Calculated properties

compound & symmetry & method & unit-cell volume (Z = 8) [Å³] \\
\hline
NaSb & P21/c & PBE & 485.9 \\